SrFe2(P2O7)2 (P-1)
functional: PBEsol+DMFT at 600 K
magnetic-ion contribution to the states at the poorer edge of that gap: 49 %